Simulation summary

crystal	symmetry	theory	result
monoclinic Ge5 Sn1	No. 8	DFT (LDA)	volume of the conventional unit cell (24 atoms) 565.5 Å³
Ge2Si	I4/mmm	PET-OMAD-S (machine-learned potential)	volume of the conventional unit cell (Z = 2) 102.5 Å³
trigonal cadmium metaphosphate	No. 162	r2SCAN+D4	volume of the conventional unit cell 86.71 Å³; number of atoms in the cell 9
tetragonal Ge1 Ni4 Si1	No. 99	DFT (LDA)	volume of the conventional unit cell 67.87 Å³; number of formula units Z 1
triclinic C1 Cl1 N1 Pb1 S1	No. 2	DFT-r2SCAN	volume of the conventional unit cell 228.2 Å³; number of atoms in the cell 10
orthorhombic Al3 Au2 In1	No. 42	DFT-PBEsol	volume of the conventional unit cell 438.1 Å³; number of atoms in the cell 24
trigonal As1 Cd1 Cl2 Ge1 In1 Se1	No. 156	DFT-r2SCAN	volume of the conventional unit cell (7 atoms) 192.3 Å³
monoclinic Ba2 Pd2 S3 Se1	No. 6	DFT-r2SCAN	volume of the conventional unit cell 212.4 Å³; number of formula units Z 1; volume per atom 26.55 Å³
KCdAs	P4/nmm	r2SCAN+rVV10	volume of the conventional unit cell 161.7 Å³; number of formula units Z 2
hexagonal In4 Ir2 Y3	No. 174	DFT-r2SCAN	volume of the conventional unit cell 203.0 Å³; number of formula units Z 1
monoclinic K1 Sb1 Se1 Te1	No. 6	r2SCAN+rVV10	volume of the conventional unit cell 133.1 Å³; number of formula units Z 1
tetragonal Ba1 N2 Si1	No. 122	DFT-r2SCAN	volume of the conventional unit cell (Z = 4) 231.0 Å³
triclinic B24 Ca12 O72 Si1 Ti11	No. 2	DFT-r2SCAN	volume of the conventional unit cell 1242 Å³; number of formula units Z 1
tetragonal Ca1 P2 Rh4	No. 136	DFT-r2SCAN	volume of the conventional unit cell 210.0 Å³; number of atoms in the cell 14
orthorhombic Ge6 La2 Y1	No. 38	DFT-r2SCAN	volume of the conventional unit cell (18 atoms) 418.5 Å³; volume per atom 23.25 Å³
monoclinic Ag5 Pd4	No. 12	DFT-PBEsol	volume of the conventional unit cell (18 atoms) 281.1 Å³
cubic Al2 Pd1	No. 225	TM	volume of the conventional unit cell 203.4 Å³; number of formula units Z 4
tetragonal Au2 O4 Tl1 V1	No. 114	DFT-r2SCAN	volume of the conventional unit cell (16 atoms) 297.4 Å³
Ti3BPb	Pm-3m	DFT-PBEsol	volume of the conventional unit cell (5 atoms) 79.71 Å³
cubic Ir1 Nb6 Ru1	No. 200	PET-OMAD-S (machine-learned potential)	volume of the conventional unit cell 133.6 Å³; number of formula units Z 1
trigonal Co1 Na1 S2	No. 164	DFT-PBE	volume of the conventional unit cell (Z = 1) 65.80 Å³
monoclinic Cr2 Fe1 Mn1 Mo2	No. 12	PET-OMat-S (machine-learned potential)	volume of the conventional unit cell 151.6 Å³; number of formula units Z 2
Ca2BiNbO6	P4/mmm	MACE-MPA-0 (machine-learned potential)	volume of the conventional unit cell 151.7 Å³; number of formula units Z 1
tetragonal Bi1 Ni3	No. 139	DFT-PBEsol	volume of the conventional unit cell (8 atoms) 107.0 Å³; volume per atom 13.38 Å³